Computed values

According to r²SCAN, ScPtP [#216] has a unit-cell volume (Z = 4) of 217.2 Å³.
According to MACE-MPA-0 (machine-learned potential), Mn3SeTe2 [#164] has a unit-cell volume of 136.0 Å³ and a number of formula units Z of 1.